Computed values

When Cs2MnF6 (Fm-3m) is measured, the density is 4.068 g/cm³ (K2PtCl6 type, X-ray density). At the PBE level, Cs2MnF6 (Fm-3m) shows a ρ of 3.75 g/cm³, an E_hull (compound itself excluded from the hull) of -65 meV per atom and a cohesive energy (E_coh) of 4.10 eV atom⁻¹.